DFT results

According to r2SCAN+rVV10, C16H15N5O (P-1, #2) has an electrons per atom (filled shells, N 2p) of 3.1 and a band centre from the valence band top (filled shells, N 2p) of -5.35 eV.
According to r2SCAN, Tl3CaCd2F9 (P-3m1, #164) has a mean electron mass of 0.56 m_e.
At the r2SCAN level, BaAg2Au (R3m, #160) shows a plasma frequency of 4.06 eV, a rms Fermi velocity of 7.69 ×10⁵ m/s, a resistivity times mean free path of 24.4 ×10⁻¹⁶ Ω m², a lowest plasma frequency of 2.38 eV, a highest plasma frequency of 4.67 eV and a resistivity times mean free path along best axis of 19.6 ×10⁻¹⁶ Ω m².
At the r2SCAN level, YbPt3Ga2 (P6/mmm, #191) shows a unscreened plasma energy of free electrons of 4.22 eV, a least unscreened plasma energy over polarisations of 2.51 eV, a lowest plasmon of 14.06 eV, a plasmonic quality −ε1/ε2 at 633 nm of 0.61 and a sunlight absorbed by an opaque piece of 34 %.